Computed values

| crystal | symmetry | case | method | result |
|---|---|---|---|---|
| C15 LuRh2 | Fd-3m | - | r²SCAN | phonon cutoff energy 35 meV |
| RuIn₃ | #136 | r²SCAN-relaxed geometry | QSGW with the vertex | theoretical smallest valence-to-conduction band separation at the same k-point 0.82 eV |
| Sn2(AsO4)(PO4)(OH)2·2H2O | P1 | (01-1) surface | r²SCAN | surface energy σ 0.63 J m-2 |
| C10H13NO4 | P-1 | - | r2SCAN+rVV10 | ΔH_f -0.38 eV per atom |